According to GGA-PBEsol, Ce5Zn3 (space group P63/mcm, hexagonal) (lattice fixed to that of La5Zn3) has a net spin moment of 0.72 μB/atom.